Computed values

Calculations on LiLu2RuO6 (C2/m) with DFT-PBEsol yield a mean distance from the Lu site to its 5 nearest neighbours of 2.212 Å.